Q: What does r2SCAN meta-GGA give for TaRhP (P-62m)?
A: The average Bader volume per Ta atom is 13.1 Å3, the average Bader volume per Rh atom is 15.2 Å3 and the average Bader volume per P atom is 14.3 Å3.

Task: estimate the r²SCAN+rVV10 result for ScPd3(110) on a silver molybdate (110) substrate (remark: this method failed a lab check: work of separation).
Answer: W_sep 2.57 J/m2